Simulation summary

Task: estimate the r²SCAN with spin–orbit coupling result for orthorhombic Ag2GeTeS2 (Imm2) (remark: The undoped crystal's own electrons and holes change the coefficient by 10 μV/K or more up to 10¹⁸ per cm³ at 600 K and up to 10¹⁹ at 900 K, and the second set's often at heavier doping and lower temperature too. Those values, of which some even have their sign reversed, hang on the gap, and on giving electrons and holes the same relaxation time. r2SCAN usually makes a gap too narrow. HSE06 gives these bands a gap of 0.97 eV).
Answer: undoped carriers of each sign (300 K) 1.5e+15 per cm³, undoped carriers of each sign (600 K) 3.9e+17 per cm³ and undoped carriers of each sign (900 K) 4.1e+18 per cm³